With DFT (r2SCAN), we obtain for TaVC in P3m1, no. 156 a unit-cell volume (3 atoms) of 37.16 Å³ and a volume per atom of 12.39 Å³. Calculations on Pb3CdSn2Te4Se2 in Cmmm, no. 65 with DFT (PBEsol) yield a unit-cell volume of 721.6 Å³, a number of atoms in the cell of 24 and a volume per atom of 30.07 Å³. Calculations on K2ScUTe4 in P2/m, no. 10 with r²SCAN+rVV10 yield a unit-cell volume (8 atoms) of 276.6 Å³. Calculations on Ti2Nb5Mo in I4/mmm with DFT (r2SCAN) yield a unit-cell volume of 279.4 Å³, a number of formula units Z of 2 and a volume per atom of 17.46 Å³.